Simulation summary

AlBa<sub>3</sub>O<sub>5</sub> (I4/mcm) / r²SCAN / volume of the unit cell: 609.5 Å³ / number of formula units Z: 4
B2 iron monosilicide / OFR2 / unit-cell volume (Z = 1): 20.32 Å³
ClFNa<sub>6</sub>O<sub>8</sub>S<sub>2</sub> (Fm-3m) / HSE06 / volume of the unit cell: 1030 Å³ / number of formula units Z: 4
β-cristobalite silicon dioxide (Fd-3m) / PBE / unit-cell volume: 415.4 Å³ / number of atoms in the cell: 24
BaF<sub>6</sub>NaV (P312) / HSE06 / unit cell volume (9 atoms): 149.2 Å³
Fe<sub>6</sub>GePt (P4/mmm) / MACE-MPA-0 (machine-learned potential) / volume of the conventional unit cell (Z = 1): 101.1 Å³
ordered CdSe<sub>0.5</sub>Te<sub>0.5</sub> (R-3m) / PET-OMAD-S (machine-learned potential) / unit-cell volume (hexagonal axes): 295.3 Å³ / number of atoms in the cell: 12
chromium germanium carbide MAX phase (P6<sub>3</sub>/mmc) / r²SCAN / volume of the unit cell: 95.36 Å³ / number of atoms in the cell: 8
La2RhPt3P4 (P-4m2) / r²SCAN / unit cell volume (Z = 1): 177.8 Å³
CdZnSeTe (P3m1) / Stillinger-Weber (force field) / cell volume: 112.3 Å³ / number of formula units Z: 1
LuPtSi (I41md) / r²SCAN / unit cell volume: 230.9 Å³ / number of formula units Z: 4
CoTi2Te5 (P21/m) / r²SCAN+rVV10 / volume of the unit cell: 420.2 Å³ / number of formula units Z: 2 / volume per atom: 26.26 Å³